First-principles data

| crystal | symmetry | case | theory | cleavage energy [meV/Å²] | tensile surface stress averaged over directions [N/m] |
|---|---|---|---|---|---|
| (20-1)-oriented Fe₂CoSe₄ surface | C2/m | terminated by Se over Se and Fe | r²SCAN | 7.2 | 0.2 |
| (0001)-oriented WSe₂ surface | P-6m2 | terminated by Se over W, Se, Se, W, Se and Se | r2SCAN+rVV10 | 16.2 | 0.0 |